crystal	symmetry	theory	formation energy [eV per atom]
RbAcNb2O7	P4/mmm	r²SCAN	-3.10
Ti4AlC2Te	P-6m2	PET-OMAD-S (machine-learned potential)	-0.75
Zr4Au3In	P4/mmm	r²SCAN	-0.50
YbNi4P2	P42/mnm	r²SCAN	-0.82
CsCl-type LaAg	Pm-3m	vdW-DF3-opt2	-0.27
sodium aluminum iodide Na2AlI3	Immm	SCAN	-1.06
orthorhombic SrIrO3	-	r²SCAN	-1.79
VW5Mo2 intermetallic	I4/mmm	r²SCAN	-0.05